Formula	Symmetry	Method	Result
GaAl4As5	R3m	SevenNet-l3i5 (machine-learned potential)	unit cell volume (hexagonal axes, 30 atoms) 709.6 Å³
LaNi2Si	R-3m	SevenNet-0 (machine-learned potential)	unit cell volume (hexagonal axes) 210.1 Å³; number of formula units Z 3
Ba3Er2P4S16	Pbcn	vdW-DF-cx	conventional cell volume 2398 Å³; number of atoms in the cell 100
InGaSb2	P3m1	GGA-PBEsol	conventional cell volume 126.3 Å³; number of atoms in the cell 4
In3Ta3O6(BO3)2	P31m	r²SCAN	unit cell volume 269.0 Å³; number of formula units Z 1; volume per atom 13.45 Å³
GdCu2Zn3	P6/mmm	r²SCAN	unit cell volume 94.92 Å³; number of formula units Z 1
Cd5S3Te2	R3m	Stillinger-Weber (force field)	unit-cell volume (hexagonal axes) 845.7 Å³; number of formula units Z 3; volume per atom 28.19 Å³
Cs6In3As5	Cmce	r2SCAN+rVV10	unit cell volume 4160 Å³; number of formula units Z 8
ScZrN2	P4/mmm	r²SCAN	cell volume V (Z = 1) 46.77 Å³
V2Co2SnSi	P-4m2	GGA-PBE	unit cell volume 88.56 Å³; number of formula units Z 1; volume per atom 14.76 Å³
zinc-blende CdS	F-43m	SCAN+rVV10	unit-cell volume 199.5 Å³; number of atoms in the cell 8
Al2MoO6	P42/mnm	r²SCAN	cell volume 172.4 Å³; number of atoms in the cell 18
NbNi7	P-6m2	DFT-LDA	unit cell volume (8 atoms) 86.61 Å³; volume per atom 10.83 Å³
GeSi3O8	Pmmm	GGA-PBEsol	unit-cell volume 99.04 Å³; number of formula units Z 1
LaB6 (lanthanum hexaboride)	Pm-3m	r²SCAN	volume of the conventional unit cell (Z = 1) 71.60 Å³
YOI (yttrium oxide iodide)	P4/nmm	r2SCAN+rVV10	cell volume (6 atoms) 141.5 Å³
YP	I4/mmm	MACE-MPA-0 (machine-learned potential)	conventional cell volume 91.11 Å³; number of formula units Z 2
Mg4GeSe3S2	Cm	DFT-LDA	conventional cell volume 380.2 Å³; number of atoms in the cell 20
CsNaHfCl6	F-43m	r2SCAN+rVV10	cell volume (36 atoms) 1118 Å³; volume per atom 31.06 Å³
NbO2 (niobium(IV) oxide)	I41/a	MACE-MPA-0 (machine-learned potential)	conventional cell volume (Z = 16) 585.8 Å³; volume per atom 12.21 Å³
Ge3Ir2S3	R-3	r2SCAN+rVV10	unit cell volume (hexagonal axes, 48 atoms) 865.4 Å³
Cs4GaCl5	I4	r2SCAN+rVV10	volume of the conventional unit cell (Z = 2) 758.6 Å³
NbWCN	Pmm2	r²SCAN	volume of the conventional unit cell 85.34 Å³; number of formula units Z 2; volume per atom 10.67 Å³
VHf2TaSi4	Pmmm	r²SCAN	cell volume (Z = 1) 126.0 Å³
MgNi4Zn3	P4/mmm	optB86b-vdW	unit cell volume 97.50 Å³; number of atoms in the cell 8; volume per atom 12.19 Å³
rhombohedral KNbO3	R3m	LAK	unit cell volume (hexagonal axes, Z = 3) 201.0 Å³
LiMgAuIn	F-43m	r²SCAN	volume of the conventional unit cell (Z = 4) 284.8 Å³; volume per atom 17.80 Å³
Mn2O3	P21/c	r2SCAN+U+rVV10	unit cell volume 103.9 Å³; number of formula units Z 2
KH (potassium hydride)	Cmcm	r²SCAN	unit cell volume (Z = 4) 167.8 Å³
NbWS2Se2	P3m1	GFN1-xTB (tight binding)	volume of the unit cell 105.5 Å³; number of atoms in the cell 6
Ir3Pt	Pm-3m	rVV10	volume of the conventional unit cell (4 atoms) 61.39 Å³; volume per atom 15.35 Å³
VCr3	Fm-3m	GGA-PBEsol	volume of the conventional unit cell (16 atoms) 183.9 Å³; volume per atom 11.49 Å³